Ir4Bi3AsS4 in R3 / r²SCAN / compression modulus 143 GPa
Sc4TeSe5 in No. 5 / PET-OMAD-S (machine-learned potential) / compression modulus 65 GPa
rutile ZnF2 / r²SCAN / compression modulus 117 GPa; vs expt.: bulk modulus = 105 GPa
Ni2PtAl3 in No. 156 / PBEsol / compression modulus 156 GPa
VW4Se10 in No. 160 / r2SCAN+rVV10 / compression modulus 50 GPa
ZrRu5Ga4 in No. 123 / r²SCAN / compression modulus 214 GPa
cubic BaNbO3, at 2 GPa / LDA / compression modulus 213 GPa
Sc5GeSe5 in No. 12 / r²SCAN / compression modulus 73 GPa
Ag3F2 in No. 194 / r²SCAN / compression modulus 88 GPa
Ti2RuNi2Si5 in No. 123 / PBEsol / compression modulus 181 GPa
NaSrFeF6 in P212121 / r2SCAN+U / compression modulus 42 GPa
LaRhIrGa2 in No. 129 / r²SCAN / compression modulus 136 GPa
WTi5 in No. 155 / EAM (force field) / compression modulus 122 GPa
PdAu4Sn in No. 12 / r²SCAN / compression modulus 136 GPa
RhZn13 in No. 12 / r²SCAN / compression modulus 105 GPa
Nb4GaC2 in No. 166 / r²SCAN / compression modulus 201 GPa
KAu(IO3)4 in No. 1 / r²SCAN / compression modulus 20 GPa
CaBiO3 in R-3 / r²SCAN / compression modulus 101 GPa
La2YScO6 in No. 14 / SevenNet-0 (machine-learned potential) / compression modulus 141 GPa
defect chalcopyrite CdGa2S4 in No. 82 / r²SCAN / compression modulus 44 GPa
MgCoSn2 in No. 63 / r²SCAN / compression modulus 88 GPa
CaZn2TeO6 in R3 / MACE-MPA-0+D3(BJ) (machine-learned potential) / compression modulus 129 GPa
PtGeS2Se in No. 12 / r2SCAN+rVV10 / compression modulus 30 GPa
Sr2CuSn3 in Cm / HSE06 / compression modulus 40 GPa